DFT results

Calculations on orthorhombic Au2ZnAl2 [Pmmn] with r2SCAN meta-GGA yield a worst-axis ρ_0λ of 17.8 ×10⁻¹⁶ Ω m².
With r2SCAN meta-GGA, we obtain for hexagonal PrAuIn [P-62m] a worst-axis ρ_0λ of 41.9 ×10⁻¹⁶ Ω m².
With r2SCAN meta-GGA, we obtain for monoclinic Sc4GaAsSe2 [P2/m] a worst-axis ρ_0λ of 42.3 ×10⁻¹⁶ Ω m².
With r2SCAN meta-GGA, we obtain for Sr3PtAu [P21/c] a worst-axis ρ_0λ of 53.0 ×10⁻¹⁶ Ω m².
With r2SCAN meta-GGA, we obtain for tetragonal Sc5ZrRh4 [P4/mmm] a worst-axis ρ_0λ of 28.5 ×10⁻¹⁶ Ω m².
Calculations on monoclinic Sr2Cu2In3 [C2/m] with r2SCAN meta-GGA yield a worst-axis ρ_0λ of 28.8 ×10⁻¹⁶ Ω m².
With r2SCAN meta-GGA, we obtain for Zr2TiZn5 [I4/mmm] a worst-axis ρ_0λ of 63.0 ×10⁻¹⁶ Ω m².
Calculations on hexagonal Y2Au3Al6 [P-62m] with r2SCAN meta-GGA yield a worst-axis ρ_0λ of 26.3 ×10⁻¹⁶ Ω m².
Calculations on hexagonal Sc6PtSb2 [P-62m] with r2SCAN meta-GGA yield a worst-axis ρ_0λ of 52.5 ×10⁻¹⁶ Ω m² and a spin polarization of the current of 55 %.
Calculations on tetragonal RhPdGa [I4mm] with r2SCAN meta-GGA yield a worst-axis ρ_0λ of 10.2 ×10⁻¹⁶ Ω m².
Calculations on Zr3CoGa5 [P-62m] with r2SCAN meta-GGA yield a worst-axis ρ_0λ of 26.9 ×10⁻¹⁶ Ω m².
With r2SCAN meta-GGA, we obtain for rhombohedral La5Mn2B6 [R-3m] a worst-axis ρ_0λ of 40.9 ×10⁻¹⁶ Ω m².